Task: estimate the AM05 result for NiMo3 (space group P2/m).
Answer: cell volume 56.85 Å³ and number of formula units Z 1

Q: What does DFT-HSE06 give for SiSSe (space group I212121)?
A: The cell volume is 294.7 Å³ and the number of formula units Z is 4.

Q: What does DFT-HSE06 give for MgCu2SiSe4 (space group I-42m)?
A: The cell volume is 355.9 Å³ and the number of formula units Z is 2.

Q: What does MACE-MPA-0 (machine-learned potential) give for ZrCrIr6 (space group P4/mmm)?
A: The cell volume is 120.4 Å³ and the number of formula units Z is 1.

Q: What does DFT-r2SCAN give for Sc2NbSi2 (space group P4/mbm)?
A: The cell volume is 181.2 Å³ and the number of formula units Z is 2.

Q: What does DFT-r2SCAN give for BaCaAg10 (space group Pmmm)?
A: The cell volume is 260.3 Å³ and the number of formula units Z is 1.

Task: estimate the PET-MAD-S 1.6 (machine-learned potential) result for MgCdB4 (space group Pmma).
Answer: cell volume (12 atoms) 122.9 Å³ and volume per atom 10.25 Å³

Task: estimate the rev-vdW-DF2 result for S3O4Cl4 (space group P1).
Answer: cell volume 259.9 Å³ and number of formula units Z 1